First-principles data

formula & space group & case & method & median free path ℓ of the phonons that carry heat [nm] & median group velocity of heat-carrying phonons [km/s] & κ-weighted median phonon relaxation time [ps] \\
\hline
N3 W1 Y1 & C2/c, #15 & 300 K & DFT (r2SCAN) & 45 & 2.6 & 15 \\
Mg15 O16 Zn1 & P4/mmm, #123 & 300 K & DFT (r2SCAN) & 88 & 5.5 & 12 \\
Lu1 O9 Ta3 & Pnma, #62 & 600 K & DFT (r2SCAN) & 9.6 & 2.5 & 3.2 \\
AgAlGeSe4 & I-4 & at 300 K & r2SCAN+rVV10 & 57 & 1.8 & 29 \\
SrAuO2 & C2/m & at 600 K & DFT (r2SCAN) & 12 & 1.9 & 6.6 \\
Ba3 I2 Se4 & C2/c, #15 & 300 K & r2SCAN+rVV10 & 19 & 1.4 & 11 \\
Mg5 Se4 Te1 & I-4m2, #119 & 300 K & r2SCAN+rVV10 & 59 & 2.1 & 28 \\
double perovskite Sr2ScTaO6 & P21/c, #14 & 300 K & DFT (r2SCAN) & 18 & 2.9 & 5.6 \\
double perovskite Y2NiMnO6 & - & 300 K & r2SCAN+U & 52 & 3.6 & 11 \\
CaAl4O7 & C2/c & at 300 K & DFT (r2SCAN) & 39 & 3.9 & 6.5 \\
Bi2 Ca4 Te1 & I-42d, #122 & 600 K & r2SCAN+rVV10 & 13 & 1.9 & 5.8 \\
Cu2Ge2AsP3 & C2 & at 600 K & DFT (r2SCAN) & 67 & 2.6 & 23 \\
pseudowollastonite-type SrGeO3 & - & 300 K & DFT (r2SCAN) & 27 & 2.8 & 7.6 \\
Ba1 Cu2 O8 V2 & I-42d, #122 & 300 K & DFT (r2SCAN) & 19 & 2.2 & 9.7 \\
ScWO4 & Cmmm & at 600 K & r2SCAN+U & 14 & 3.5 & 3.8 \\
V3B4 & Immm & at 600 K & DFT (r2SCAN) & 120 & 6.0 & 17 \\
B2 O4 V1 & C2/c, #15 & 600 K & r2SCAN+U & 30 & 5.1 & 5.0 \\
Ag3 Ge1 S2 Se2 & C2, #5 & 300 K & DFT (r2SCAN) & 26 & 1.4 & 19 \\
Mo6Co7 μ phase & - & 300 K & DFT (r2SCAN) & 28 & 2.5 & 11 \\
Se4 Sn1 Y2 & C2/m, #12 & 300 K & r2SCAN+rVV10 & 9.6 & 1.8 & 5.3 \\
Al1 Cu1 La2 S5 & Cmc21, #36 & 300 K & DFT (r2SCAN) & 16 & 2.3 & 5.9 \\
olivine-type Mg2SiSe4 & - & 300 K & DFT (r2SCAN) & 33 & 2.3 & 12 \\
Ag1 In1 Se4 Sn1 & Imma, #74 & 300 K & r2SCAN+rVV10 & 61 & 1.9 & 27 \\
Co1 La1 Na1 O6 W1 & P21, #4 & 300 K & r2SCAN+U & 32 & 2.7 & 10 \\